First-principles data

Crystal & Symmetry & Theory & Result \\
\hline
Be2ZrTe4 & R-3m & r2SCAN+rVV10 & cell volume V (hexagonal axes, Z = 3) 548.9 Å³ \\
scandium gold germanide ScAuGe & P63mc & SevenNet-0 (machine-learned potential) & unit cell volume (Z = 2) 114.8 Å³ \\
TiAu2 & P2/m & HSE06 hybrid DFT & conventional cell volume (Z = 2) 103.7 Å³ \\
intermetallic CaPtGa2 & Cmcm & PET-OMAD-S (machine-learned potential) & unit cell volume 297.6 Å³; number of formula units Z 4 \\
Zr3Al & Pm-3m & PBE0 & volume of the conventional unit cell (Z = 1) 83.24 Å³; volume per atom 20.81 Å³ \\
intermetallic Sc3Pd2Ni & P4/mmm & SG4 & cell volume 100.8 Å³; number of atoms in the cell 6 \\
intermetallic CaLi2 & I41/amd & DFT (PBEsol) & volume of the conventional unit cell 325.7 Å³; number of formula units Z 4 \\
Sr2Si2As3P & C2 & r2SCAN meta-GGA & unit cell volume 397.6 Å³; number of formula units Z 2 \\
In2BAl3N6 & Cm & DFT-LDA & volume of the unit cell 261.9 Å³; number of atoms in the cell 24 \\
NaSnH & P21/m & BEEF-vdW & cell volume (Z = 2) 135.4 Å³ \\
NbC & Immm & rev-vdW-DF2 & unit cell volume 44.72 Å³; number of atoms in the cell 4 \\
tungsten vanadium nitride WVN2 & P-6m2 & PET-OMAD-S (machine-learned potential) & unit cell volume 37.19 Å³; number of atoms in the cell 4 \\
intermetallic Sr3Ag4Ga4 & Immm & DFT-LDA & unit-cell volume (22 atoms) 491.7 Å³ \\
rhodium antimonide RhSb3 & Im-3 & r2SCAN+D3 & unit cell volume 794.6 Å³; number of formula units Z 8; volume per atom 24.83 Å³ \\
Sr2Li2HfSe5 & C2/m & PET-MAD-S 1.6 (machine-learned potential) & conventional cell volume 490.6 Å³; number of atoms in the cell 20 \\
tantalum niobium tungsten oxide TaNbW2O8 & Cmm2 & DFT (PBE) & cell volume 279.4 Å³; number of formula units Z 2; volume per atom 11.64 Å³ \\
barium tin sulfide BaSn2S5 & Pccn & BEEF-vdW & cell volume (Z = 4) 864.3 Å³; volume per atom 27.01 Å³ \\
intermetallic NiAg2Cu2Al5 & Cm & DFT (PBEsol) & unit-cell volume 295.1 Å³; number of atoms in the cell 20 \\
GaSb2BAs4 & P3m1 & HSE06 hybrid DFT & unit-cell volume (Z = 1) 203.4 Å³ \\
Al3InNAs3 & P3m1 & DFT (PBEsol) & volume of the conventional unit cell 166.5 Å³; number of formula units Z 1 \\
NbO2Cl2 & P-1 & r2SCAN+D4 & cell volume V 187.4 Å³; number of formula units Z 2 \\
cesium palladium telluride Cs2PdTe2 & Pbam & HISS & volume of the conventional unit cell 381.5 Å³; number of formula units Z 2; volume per atom 38.15 Å³ \\
samarium thallium telluride SmTlTe2 & R-3m & DFT (PBEsol) & cell volume V (hexagonal axes) 408.5 Å³; number of atoms in the cell 12 \\
sodium magnesium fluoride NaMgF3 & Pm-3m & PET-MAD-S 1.6+D3(BJ) (machine-learned potential) & unit cell volume 57.92 Å³; number of formula units Z 1 \\
C20H14N4 & P-1 & r2SCAN+rVV10 & cell volume (38 atoms) 362.5 Å³ \\
platinum gold aluminum phosphide Pt10AuAlP2 & Pmmm & DFT (PBE) & unit cell volume 219.0 Å³; number of atoms in the cell 14 \\
lanthanum ruthenium aluminum oxide La2RuAlO6 & R-3 & PET-OMat-S (machine-learned potential) & unit cell volume (hexagonal axes, Z = 3) 356.9 Å³ \\
potassium cobalt selenide KCo2Se3 & P21/m & r2SCAN meta-GGA & cell volume (12 atoms) 264.2 Å³; volume per atom 22.02 Å³ \\
ZrOF2 & P4/mmm & r2SCAN+rVV10 & unit cell volume (4 atoms) 69.24 Å³; volume per atom 17.31 Å³ \\
In4P2AsSb & P3m1 & r2SCAN+D3(BJ) & unit cell volume (8 atoms) 225.6 Å³ \\
In31Sn8SbS32 & R3 & HSEsol & cell volume V (hexagonal axes, 216 atoms) 5713 Å³ \\
Sc2Ba2P2O & I4/mmm & DFT (PBEsol) & conventional cell volume (Z = 2) 368.8 Å³ \\